Calculated properties

[MACE-MPA-0 (machine-learned potential)] tetragonal ordered In₀.₅Ga₀.₅Sb [P4/mmm, No. 123]: V/N = 26 Å3/atom
[PET-OMAD-S (machine-learned potential)] rhombohedral ordered Cd₀.₅Zn₀.₅S₀.₅Se₀.₅ [R3m, No. 160]: E_form = -0.7 eV per atom
[r2SCAN with independent particles and HSE06's gap, at 157 nm] rhombohedral magnesium silicofluoride (MgSiF₆) [R-3, No. 148], gap: HSE06, wavelength: 157, thickness: 500: real part of the refractive index at 157 nm (provided the direct gap exceeds the photon energy) = 1.42, optical birefringence at λ = 157 nm (provided ħω is below the direct bandgap) = 0.001
[PET-OMat-S (machine-learned potential)] HfZr3O8 [P-4m2]: V/N = 11 Å3/atom
[DFT-LDA] trigonal TaMoC₂ [P-3m1, No. 164], constrained to the TaNbC₂ lattice: min. optical phonon freq. at Γ (imag. as negative) = 131.0 cm⁻¹
[r2SCAN meta-GGA] tetragonal RbLi₂AsS₄ [I-42m, No. 121]: electron effective mass = 0.68 m_e
[DFT (PBEsol)] Al2S3 [R-3c]: elastic stiffness c13 = 58.07 GPa, elastic stiffness c33 = 185.5 GPa, elastic stiffness c44 = 51.86 GPa, Poisson's ratio from the Hill-averaged bulk and shear moduli = 0.269, aggregate compressional wave velocity VP = 7.800 km s⁻¹, polycrystalline transverse sound velocity = 4.386 km s⁻¹
[HSE06 hybrid DFT] caesium silver bismuth chloride double perovskite: E_form = -1.5 eV per atom
[the Bethe-Salpeter equation (on r2SCAN's bands, from G0W0's gap)] monoclinic boron orthophosphate (BPO₄) [Pc, No. 7], gap: G0W0: calculated first bright exciton energy (based on the G0W0 gap) = 10.48 eV
[r2SCAN+rVV10] ZrIr3B4 [P63/m]: signed spin polarisation of the current (majority +, minority −) = 0.0 %, rms group velocity of electrons at the Fermi energy = 3.41 10⁵ m/s, minimum plasma frequency over all directions = 2.45 eV, ρ0λ = 18.9 10⁻¹⁶ Ω m², ρλ along the best axis = 11.8 10⁻¹⁶ Ω m², resistivity–mean free path product along the least favorable axis = 27.1 10⁻¹⁶ Ω m²
[LAK] cadmoselite (cadmium(II) selenide): calculated bandgap energy = 1.3 eV [measured: band gap 1.74 eV (hexagonal)]
[r2SCAN meta-GGA] rhombohedral In₂NSb [R3m, No. 160]: ρ = 6.296 g/cm³, ⟨dNN⟩ = 2.348 Å, a = 3.956 Å, cell parameter along the c axis = 21.33 Å, mean Sb-site bond distance (CN = 4) = 2.796 Å
[HSE06 hybrid DFT] SrSnF6 [R-3]: calculated bandgap energy = 8.1 eV
[r2SCAN meta-GGA] hexagonal UTa₃C₂N₂ [P6₃/mmc, No. 194]: ρ = 14.69 g/cm³, crystal binding energy relative to isolated atoms = 7.80 eV per atom, electronic DOS g(EF) = 0.328 per eV per atom
[r2SCAN meta-GGA] Ca6HgSI6Br6 [R-3]: V/N = 35 Å3/atom
[DFT (PBE)] rhombohedral RhCo(11-20) slab [R-3m, No. 166], d_slab = 4.0 Å: ⟨dNN⟩ = 2.439 Å, slab thickness between the outermost nuclei = 2.549 Å, shortest interatomic distance d_min = 2.236 Å